Calculated properties

With DFT (r2SCAN), we obtain for Na₄Mg₃Sb₂O₁₀ (C2, monoclinic) a density ρ of 4.25 g/cm^3 and an atomisation energy per atom of 4.45 eV/atom.

With DFT (r2SCAN), we obtain for TaWB6 (R3m) a density ρ of 9.43 g/cm^3, an energy above the lowest-energy combination of other phases of 48 meV/atom, an atomisation energy per atom of 7.04 eV/atom and a DOS at the Fermi level of 0.16 per eV per atom.